crystal	space group	theory	result
K2Sn(BO3)2	R-3m	r2SCAN meta-GGA	electric field gradient Vzz at B 2.73 ×10²¹ V/m²; EFG asymmetry parameter η at the B site 0.00; magnitude of the B quadrupole coupling constant 2.68 MHz; highest nuclear quadrupole resonance frequency of boron 1.34 MHz; electric field gradient Vzz at O -9.51 ×10²¹ V/m²; EFG asymmetry parameter η at the O site 0.93
Al3Zn4CuY2	P-4m2, no. 115	r2SCAN meta-GGA	electric field gradient Vzz at Y 3.82 ×10²¹ V/m²; EFG asymmetry parameter η at the Y site 0.32; electric field gradient Vzz at Cu -0.65 ×10²¹ V/m²; EFG asymmetry parameter η at the Cu site 0.00; magnitude of the Cu quadrupole coupling constant 3.44 MHz; highest nuclear quadrupole resonance frequency of copper 1.72 MHz
Sc(HPO4)(H2PO4)·H2O	P21/c	r2SCAN meta-GGA	electric field gradient Vzz at Sc -2.22 ×10²¹ V/m²; EFG asymmetry parameter η at the Sc site 0.62; magnitude of the Sc quadrupole coupling constant 11.8 MHz; highest nuclear quadrupole resonance frequency of scandium 2.43 MHz
BaRh4Si4	I4/m	r2SCAN meta-GGA	electric field gradient Vzz at Si 4.42 ×10²¹ V/m²; EFG asymmetry parameter η at the Si site 0.75
ReK2N3	Cmcm, no. 63	r2SCAN meta-GGA	electric field gradient Vzz at K -1.13 ×10²¹ V/m²; EFG asymmetry parameter η at the K site 0.60; magnitude of the K quadrupole coupling constant 1.65 MHz; highest nuclear quadrupole resonance frequency of potassium 0.871 MHz; electric field gradient Vzz at Re 9.19 ×10²¹ V/m²; EFG asymmetry parameter η at the Re site 0.89
Nb3C2As	P6_3/mmc, no. 194	r2SCAN meta-GGA	electric field gradient Vzz at C 0.35 ×10²¹ V/m²; EFG asymmetry parameter η at the C site 0.00; electric field gradient Vzz at As -6.14 ×10²¹ V/m²; EFG asymmetry parameter η at the As site 0.00; magnitude of the As quadrupole coupling constant 46.2 MHz; highest nuclear quadrupole resonance frequency of arsenic 23.1 MHz
PdRuSrGe2	I-4m2, no. 119	r2SCAN meta-GGA	electric field gradient Vzz at Ge -7.09 ×10²¹ V/m²; EFG asymmetry parameter η at the Ge site 0.66; magnitude of the Ge quadrupole coupling constant 33.6 MHz; highest nuclear quadrupole resonance frequency of germanium 5.40 MHz
AgNb4S8	R3m	r2SCAN+rVV10	electric field gradient Vzz at Ag -11.2 ×10²¹ V/m²; EFG asymmetry parameter η at the Ag site 0.00
ScY2K3O6	C2/m, no. 12	r2SCAN meta-GGA	electric field gradient Vzz at Y 9.46 ×10²¹ V/m²; EFG asymmetry parameter η at the Y site 0.01; electric field gradient Vzz at Sc 2.32 ×10²¹ V/m²; EFG asymmetry parameter η at the Sc site 0.03; magnitude of the Sc quadrupole coupling constant 12.3 MHz; highest nuclear quadrupole resonance frequency of scandium 2.64 MHz
RhLiCsF6	P312, no. 149	r2SCAN meta-GGA	electric field gradient Vzz at Cs -14.7 ×10²¹ V/m²; EFG asymmetry parameter η at the Cs site 0.04; magnitude of the Cs quadrupole coupling constant 1.22 MHz; highest nuclear quadrupole resonance frequency of cesium 0.261 MHz; electric field gradient Vzz at Li 0.058 ×10²¹ V/m²; EFG asymmetry parameter η at the Li site 0.44
GaRuY2	P4/mmm, no. 123	r2SCAN meta-GGA	electric field gradient Vzz at Ga -0.49 ×10²¹ V/m²; EFG asymmetry parameter η at the Ga site 0.00; magnitude of the Ga quadrupole coupling constant 2.01 MHz; highest nuclear quadrupole resonance frequency of gallium 1.01 MHz
Ni3CaB2	P6/mmm, no. 191	r2SCAN meta-GGA	electric field gradient Vzz at Ca 5.68 ×10²¹ V/m²; EFG asymmetry parameter η at the Ca site 0.00; magnitude of the Ca quadrupole coupling constant 5.60 MHz; highest nuclear quadrupole resonance frequency of calcium 1.20 MHz; electric field gradient Vzz at Ni 1.43 ×10²¹ V/m²; EFG asymmetry parameter η at the Ni site 0.00